skutterudite iridium triphosphide [Im-3], P-site As, optimal growth conditions for forming the defect by r2SCAN with HSE06 band edges => formation energy with Fermi level at valence band top (charge 0) 0.19 eV, formation energy with Fermi level at valence band top (charge -2) 2.12 eV
Al4CO4 [Cmc21], Si on Al's site, site 8b at 0.23 0.34 0.79, in the growth that favours it most by r2SCAN with HSE06 band edges => formation energy with Fermi level at valence band top (charge +1) -1.61 eV, formation energy with Fermi level at valence band top (charge -1) 7.92 eV
Dy1 P1 S1 Se3 [P-1], Dy-site Zr, optimal growth conditions for forming the defect by r2SCAN+rVV10 with HSE06 band edges => formation energy with Fermi level at valence band top (charge +1) -0.48 eV
B1 O3 P1 Sr3 [P63/mmc], B-site vacancy, optimal growth conditions for forming the defect by r2SCAN with HSE06 band edges (remark: further charges may be stable) => formation energy with Fermi level at valence band top (charge +1) 7.94 eV, formation energy with Fermi level at valence band top (charge 0) 8.23 eV, formation energy with Fermi level at valence band top (charge -1) 8.42 eV, formation energy with Fermi level at valence band top (charge -2) 9.55 eV, formation energy with Fermi level at valence band top (charge -3) 11.16 eV
Sc2WO6 [P42/mnm], Mg on Sc's site, in the growth that favours it most by r2SCAN with HSE06 band edges (remark: further charges may be stable) => formation energy with Fermi level at valence band top (charge 0) 1.76 eV, formation energy with Fermi level at valence band top (charge -1) 2.41 eV
BaSr3O4 [Cmmm], Ba vacancy, in the growth that favours it most by r2SCAN with HSE06 band edges (remark: further charges may be stable) => formation energy with Fermi level at valence band top (charge -1) 3.45 eV, formation energy with Fermi level at valence band top (charge -2) 4.56 eV
Cu2 Ge1 S4 Sr1 [P3221], Ge-site vacancy, optimal growth conditions for forming the defect by r2SCAN with HSE06 band edges => formation energy with Fermi level at valence band top (charge -4) 9.07 eV
Cu10 S13 Te4 [Cm], S-site vacancy, Wyckoff position 4b at (0.37, 0.37, 0.52), most favourable chemical potential limit for the defect by r2SCAN with HSE06 band edges (remark: further charges may be stable) => formation energy with Fermi level at valence band top (charge 0) 0.95 eV
ZnV2O6 [Pbcn], interstitial Zn, in the growth that favours it most by r2SCAN with HSE06 band edges => formation energy with Fermi level at valence band top (charge +2) -2.45 eV
Ca1 Cu1 N1 [P42/mmc], N-site vacancy, optimal growth conditions for forming the defect by r2SCAN with HSE06 band edges => formation energy with Fermi level at valence band top (charge +1) 0.62 eV, formation energy with Fermi level at valence band top (charge 0) 1.83 eV
m-zirconia, Mg interstitial, optimal growth conditions for forming the defect by r2SCAN with HSE06 band edges (remark: further charges may be stable) => formation energy with Fermi level at valence band top (charge +2) -5.64 eV, formation energy with Fermi level at valence band top (charge 0) 3.90 eV
Al2 As4 Sr3 [C2/c], As self-interstitial, optimal growth conditions for forming the defect by r2SCAN+rVV10 with HSE06 band edges => formation energy with Fermi level at valence band top (charge +1) 0.94 eV, formation energy with Fermi level at valence band top (charge -2) 4.71 eV, formation energy with Fermi level at valence band top (charge -3) 6.72 eV